Simulation summary

Formula, Symmetry, System, Theory, Remark, Result, observed
type-II clathrate Ge, Fd-3m, "B on Ge's site, site 8a at 0.12 0.12 0.12, in the growth that favours it most", r2SCAN with HSE06 band edges, -, formation energy at the VBM for charge state 0 1.94 eV; formation energy at the VBM for charge state -1 2.01 eV, -
Hf2Fe2Zn intermetallic, Immm, -, r2SCAN, -, shear modulus G 53.6 GPa; tensile modulus 142 GPa; Poisson's ratio 0.32; ρ 11.1 g cm⁻³; K 130 GPa; AU 0.60, -
LiScAlBiO6, R3, -1.5% uniaxial strain along [1-100], r2SCAN, -, "lowest Γ-point phonon frequency excluding acoustic modes (imaginary reported as negative) 173.2 cm-1; relative permittivity εr (electronic contribution, averaged over directions) 4.584; long-wavelength index of refraction (isotropic average) 2.141", -
Sc5MgAu4 intermetallic, P4/mmm, -, r2SCAN, -, incompressibility 88 GPa, -
Si2N2O, Cmc21, B on Si's site next to a vacancy of N, r2SCAN, B_Si–v_N(+2) can rearrange into a lower defect; B_Si–v_N can rearrange into a lower defect, E(+2/0) - E_VBM 0.25 eV, -
Hf2RhCu3 intermetallic, P4mm, -, PBEsol, -, V/N 15.1 Å^3/atom, -
scandium vanadium oxide (Sc2VO5), Pna21, -, r2SCAN+U, -, shear modulus G 86.8 GPa; tensile modulus 225 GPa; Poisson's ratio 0.30; ρ 4.16 g cm⁻³; K 181 GPa; AU 0.20, -
PoS2, P-3m1, -, HSE06+D3, -, V/N 24.5 Å^3/atom, -
Cu2CoSbO5, P-1, -, r2SCAN+U+rVV10, -, V/N 11.2 Å^3/atom, -
platinum rhodium selenide (Pt2RhSe6), C2/m, -, r2SCAN+rVV10, -, real part of the dielectric constant at a wavelength of 633 nm 8.1; dielectric loss factor ε″ at 633 nm wavelength 20, -
Y2Co2AlSn3 intermetallic, Cm, -, r2SCAN, -, mean imaginary part of the interband dielectric function from 800 to 2500 nm 24, -
ordered Zr0.5Ti0.5N, C2/m, "(010) surface, 7.8 Å film", r2SCAN, -, ⟨dNN⟩ 2.071 angstrom; geometric slab thickness excluding atomic radii 6.343 angstrom; closest atom–atom distance 1.958 angstrom, -
rubidium bismuth nickel chloride (RbBiNiCl6), P312, -, r2SCAN+U+rVV10, -, VBM offset between the two spin channels 0.06 eV; absolute difference between majority- and minority-spin CBM energies 1.02 eV, -
Pd, -, +0.75% biaxial strain in the (111) plane, r2SCAN, -, a 3.918 angstrom; ρ 11.76 g cm⁻³; ⟨dNN⟩ 2.756 angstrom; minimum first-shell distance around Pd 2.756 angstrom; first-shell Pd bond distance (max.) 2.784 angstrom; relative change in the (111) interplanar spacing -0.789 %, "unstrained Pd (Fm-3m): a = 3.88 Å, density 12.02 g/cm³ (wrought metal)"
GeSi2O2, P2221, no spin, r2SCAN, -, ρ 3.22 g cm⁻³; cohesive energy Ec 5.54 eV atom⁻¹, -
GaIn7S4Se4, P3m1, at 2 GPa, GW (G0W0@PBEsol), -, calculated electronic band gap 1.29 eV, -